First-principles data

- hexagonal GST-147 in P-3m1: r2SCAN+rVV10 net magnetization 0.00 Bohr magnetons per atom